formula	space group	theory	result
Ba5SnI5	C2/m	DFT (r2SCAN)	root mean square Fermi velocity 4.26 10⁵ m/s; unscreened plasma frequency along a 1.75 eV; ħω_p,b 2.09 eV; c-axis plasma frequency 1.72 eV
Nb3Mo3SnGe	R3	DFT (r2SCAN)	root mean square Fermi velocity 3.80 10⁵ m/s
SrNbO3	Pnma	DFT (r2SCAN)	root mean square Fermi velocity 6.67 10⁵ m/s; unscreened plasma frequency along a 4.69 eV; ħω_p,b 4.76 eV; c-axis plasma frequency 4.68 eV
MgIn5S8	F-43m	DFT (r2SCAN)	root mean square Fermi velocity 5.89 10⁵ m/s; unscreened plasma frequency along a 2.81 eV; ħω_p,b 2.81 eV; c-axis plasma frequency 2.81 eV
C14 ZrAl2	P63/mmc	DFT (r2SCAN)	root mean square Fermi velocity 2.79 10⁵ m/s; unscreened plasma frequency along a 1.86 eV; ħω_p,b 1.86 eV; c-axis plasma frequency 2.19 eV
TiNbS	P4/nmm	DFT (r2SCAN)	root mean square Fermi velocity 4.26 10⁵ m/s; unscreened plasma frequency along a 4.75 eV; ħω_p,b 4.75 eV; c-axis plasma frequency 1.74 eV
Ti2S	Pnnm	DFT (r2SCAN)	root mean square Fermi velocity 2.12 10⁵ m/s; unscreened plasma frequency along a 1.86 eV; ħω_p,b 1.99 eV; c-axis plasma frequency 2.66 eV